DFT results

crystal & space group & case & functional & calculated band gap [eV] \\
\hline
Hg$_7$Se$_6$Te & R3m & at 1.5 GPa & r²SCAN & 0.0 \\